Calculated properties

Task: estimate the MPB, on r2SCAN with the gap of HSE06 result for βII-lithium orthovanadate.
Answer: smallest centre-to-centre separation of a waveguide pair at λ = 1550 nm 3054 nm